Y₂CoRu₃ [#166]
functional: r2SCAN meta-GGA
Y-4d N(EF) per eV per Y atom: 0.24
Co-3d N(EF) per eV per Co atom: 0.67
Ru-4d N(EF) per eV per Ru atom: 0.84

LaScCu3 [Cmcm]
functional: r2SCAN meta-GGA
La-5d N(EF) per eV per La atom: 1.09
La-4f N(EF) per eV per La atom: 0.13
Sc-3d N(EF) per eV per Sc atom: 1.53
Cu-3d N(EF) per eV per Cu atom: 0.082

VRuIr₆ [#123]
functional: r2SCAN meta-GGA
V-3d N(EF) per eV per V atom: 1.11
Ru-4d N(EF) per eV per Ru atom: 1.53
Ir-5d N(EF) per eV per Ir atom: 0.57

Co2Se3S [C2/m]
functional: r2SCAN+rVV10
Co-3d N(EF) per eV per Co atom: 0.71
Se-4p N(EF) per eV per Se atom: 0.48
S-3p N(EF) per eV per S atom: 0.48

MgRuPtGa [F-43m]
functional: r2SCAN meta-GGA
Ru-4d N(EF) per eV per Ru atom: 0.70
Pt-5d N(EF) per eV per Pt atom: 0.14
Ga-4s N(EF) per eV per Ga atom: 0.032
Ga-4p N(EF) per eV per Ga atom: 0.16

Sr₂Mg₂In₃ [#63]
functional: r2SCAN meta-GGA
Sr-4d N(EF) per eV per Sr atom: 0.57
In-5s N(EF) per eV per In atom: 0.025
In-5p N(EF) per eV per In atom: 0.80

Ta₆WRu₅ [#71]
functional: r2SCAN meta-GGA
Ta-5d N(EF) per eV per Ta atom: 0.82
W-5d N(EF) per eV per W atom: 0.20
Ru-4d N(EF) per eV per Ru atom: 0.76

Ti₆CON [#102]
functional: r2SCAN meta-GGA
Ti-3d N(EF) per eV per Ti atom: 0.65
C-2p N(EF) per eV per C atom: 0.066
O-2p N(EF) per eV per O atom: 0.047
N-2p N(EF) per eV per N atom: 0.047

MgGa4Al4 [I4/mmm]
functional: r2SCAN meta-GGA
Ga-4s N(EF) per eV per Ga atom: 0.12
Ga-4p N(EF) per eV per Ga atom: 0.26
Al-3p N(EF) per eV per Al atom: 0.26

CaAg₂Zn [#63]
functional: r2SCAN meta-GGA
Ca-3d N(EF) per eV per Ca atom: 0.45
Ag-4d N(EF) per eV per Ag atom: 0.034
Zn-3d N(EF) per eV per Zn atom: 0.005

LaNi₂Sb₂ [#12]
functional: r2SCAN meta-GGA
La-5d N(EF) per eV per La atom: 0.46
La-4f N(EF) per eV per La atom: 0.11
Ni-3d N(EF) per eV per Ni atom: 0.49
Sb-5s N(EF) per eV per Sb atom: 0.025
Sb-5p N(EF) per eV per Sb atom: 0.25

Pt₄Zn [#87]
functional: r2SCAN meta-GGA
Pt-5d N(EF) per eV per Pt atom: 1.16
Zn-3d N(EF) per eV per Zn atom: 0.009

Ba₅Mg₄Zn₄ [#87]
functional: r2SCAN meta-GGA
Ba-5d N(EF) per eV per Ba atom: 1.21
Zn-3d N(EF) per eV per Zn atom: 0.004

Y₂ScAlN [#123]
functional: r2SCAN meta-GGA
Y-4d N(EF) per eV per Y atom: 0.67
Sc-3d N(EF) per eV per Sc atom: 0.90
Al-3p N(EF) per eV per Al atom: 0.028
N-2p N(EF) per eV per N atom: 0.035

La4YTe5 [I4/m]
functional: r2SCAN+rVV10
La-5d N(EF) per eV per La atom: 1.01
La-4f N(EF) per eV per La atom: 0.24
Y-4d N(EF) per eV per Y atom: 0.93
Te-5s N(EF) per eV per Te atom: 0.006
Te-5p N(EF) per eV per Te atom: 0.077

Sm₂Pt₃Ge₅ [#72]
functional: r2SCAN meta-GGA
Sm-5d N(EF) per eV per Sm atom: 0.29
Pt-5d N(EF) per eV per Pt atom: 0.19
Ge-4s N(EF) per eV per Ge atom: 0.047
Ge-4p N(EF) per eV per Ge atom: 0.18

Pt12InSn3 [P4/mmm]
functional: r2SCAN meta-GGA
Pt-5d N(EF) per eV per Pt atom: 0.50
In-5s N(EF) per eV per In atom: 0.001
In-5p N(EF) per eV per In atom: 0.020
Sn-5s N(EF) per eV per Sn atom: 0.00
Sn-5p N(EF) per eV per Sn atom: 0.031

ScTi₂Mo [#123]
functional: r2SCAN meta-GGA
Sc-3d N(EF) per eV per Sc atom: 0.69
Ti-3d N(EF) per eV per Ti atom: 0.78
Mo-4d N(EF) per eV per Mo atom: 0.76

Co₃Ni₄ [#139]
functional: r2SCAN meta-GGA
Co-3d N(EF) per eV per Co atom: 0.83
Ni-3d N(EF) per eV per Ni atom: 0.77

ZrAgZn [#12]
functional: r2SCAN meta-GGA
Zr-4d N(EF) per eV per Zr atom: 1.11
Ag-4d N(EF) per eV per Ag atom: 0.065
Zn-3d N(EF) per eV per Zn atom: 0.018

TiMoB₃ [#63]
functional: r2SCAN meta-GGA
Ti-3d N(EF) per eV per Ti atom: 0.58
Mo-4d N(EF) per eV per Mo atom: 0.66
B-2p N(EF) per eV per B atom: 0.073

Ni [#166]
functional: r2SCAN meta-GGA
Ni-3d N(EF) per eV per Ni atom: 0.80

ScCuAl [#74]
functional: r2SCAN meta-GGA
Sc-3d N(EF) per eV per Sc atom: 1.38
Cu-3d N(EF) per eV per Cu atom: 0.14
Al-3p N(EF) per eV per Al atom: 0.38

Ti₃Zn₂In [#123]
functional: r2SCAN meta-GGA
Ti-3d N(EF) per eV per Ti atom: 0.65
Zn-3d N(EF) per eV per Zn atom: 0.012
In-5s N(EF) per eV per In atom: 0.009
In-5p N(EF) per eV per In atom: 0.13